Calculated properties

BiTlSeTe in P-6m2, no. 187; PBEsol; elastic constant C13 28.00 GPa; elastic constant C33 56.25 GPa; elastic constant C44 23.41 GPa; Poisson's ratio (Hill average) 0.297; longitudinal speed of sound in a polycrystal 2.753 km/s; transverse speed of sound in a polycrystal 1.480 km/s
Nb2Co2InSb in I-42d; GW (G0W0@r2SCAN); theoretical band gap 0.9 eV
BiAuO2 in P21/m, no. 11; r2SCAN shifted to the HSE06 gap; theoretical onset above band gap 0.66 eV; onset of direct absorption at 10 per μm 3.04 eV; direct absorption at 589 nm 0.00 per μm; efficiency of an ideal solar cell 0.5 μm thick by direct absorption 8.6 %
SrZrSi2O7 in C2, no. 5, +2% biaxial strain in the (001) plane; PBEsol; lowest optical phonon at the zone centre (negative if imaginary) 43.64 cm⁻¹; mean electronic relative permittivity 3.437; long-wavelength refractive index (mean over directions) 1.854
(100) Mn2IrAl surface in P4/mmm, no. 123; r2SCAN; surface energy 1.9 J/m2
LiSr2TcH6 in P-3m1, no. 164; r2SCAN; gap slope with pressure 55.9 meV/GPa; theoretical gap slope with log volume -2.05 eV; theoretical least direct gap slope with log volume -1.70 eV; hydrostatic bulk modulus 36.7 GPa
NbAs in I41md; HSE06+SOC; undoped Seebeck coefficient (a, 300 K) -2 μV/K; undoped Seebeck coefficient (a, 600 K) 0 μV/K; undoped Seebeck coefficient (a, 900 K) -1 μV/K; undoped Seebeck coefficient (c, 300 K) 11 μV/K; undoped Seebeck coefficient (c, 600 K) -4 μV/K; undoped Seebeck coefficient (c, 900 K) -22 μV/K
amorphous indium-arsenic-selenium (17 at.% In, 26 at.% As and 57 at.% Se); r2SCAN+rVV10 (remark: a learned potential made the glass); density 4.97 g/cm³
GeO2 in I-42d; r2SCAN; electron mass (in the ab plane) 0.52 m_e; electron mass (along c) 0.46 m_e
cubic GeTe(100) with a NiSi2(110) overlayer; r2SCAN+rVV10; shortest distance across 2.40 Å; interface dipole 0.291 eV
RbYMnTe3 in Cmcm, no. 63; r2SCAN; Neel temperature 93 K; mean field temperature 194 K; Curie Weiss temperature -240 K; magnon bandwidth 23 meV; fastest magnon speed 16 km/s
CoPd2Pt in P4/mmm; r2SCAN; states at Fermi level with spin-orbit coupling 0.96 per eV per atom
NaMn2AsO6 in R3, no. 146; r2SCAN+U; electrons per atom (filled shells, Mn 3d) 5.0; band centre from the valence band top (filled shells, Mn 3d) -3.60 eV; electrons per atom (filled shells, As 4s) 0.7; band centre from the valence band top (filled shells, As 4s) -10.20 eV; electrons per atom (filled shells, As 4p) 1.1; band centre from the valence band top (filled shells, As 4p) -6.42 eV
C14H6Cl2CuN2O8 in P-1, no. 2; HSE06; sizes of the largest moments within atomic spheres (Cu) 0.75 μB
Rh3ZnGa2 in P4/mmm; r2SCAN; plasma frequency 5.00 eV; rms Fermi velocity 7.80 ×10⁵ m/s; resistivity times mean free path 17.4 ×10⁻¹⁶ Ω m²; lowest plasma frequency 4.64 eV; highest plasma frequency 5.17 eV; resistivity times mean free path along best axis 16.3 ×10⁻¹⁶ Ω m²
ordered Hg0.8Cd0.2S0.2Se0.8 in Imm2, no. 44; PBEsol; lowest optical phonon at the zone centre (negative if imaginary) 19.02 cm⁻¹
In substituting for Si at the TiSi(111)/Si(001) interface, 1.12×10¹⁴ per cm²; HSE06 (remark: a nearly equal site gives another shift; an idealized interface; the same calculation in r2SCAN failed its lab check); electron barrier 0.70 eV; hole barrier 0.45 eV
Rh4Pt4In in I4/mmm, no. 139; r2SCAN; bulk modulus 239 GPa
LaMgMnGe2 in I-4m2, no. 119; r2SCAN; formation energy -0.6 eV/atom
PbTiO3/AgNbO3 on AgNbO3(001); a dielectric-dependent hybrid+SOC; hole barrier from the first layer into the second 0.256 eV; theoretical first layer's gap 2.460 eV; theoretical second layer's gap 2.263 eV
SrLaAl3O7 in Cmm2, no. 35; r2SCAN; formation energy -3.4 eV/atom
SrCa5Te6 in C2/m, no. 12; r2SCAN+rVV10; elastic constant (C46) 9.8 GPa
Fm-3m Al(111) on P63/mmc BN(0001); r2SCAN+rVV10 (remark: this method failed a lab check: work of separation); work of separation 0.34 J/m²
CuAlBr4 in P-42c, no. 112, Al_i center; HSE06; transition level above valence band (+3/+1) 0.63 eV; transition level below conduction band (+3/+1) 3.35 eV; transition level above valence band (+1/0) 2.67 eV; transition level below conduction band (+1/0) 1.31 eV; transition level above valence band (0/-1) 3.21 eV; transition level below conduction band (0/-1) 0.78 eV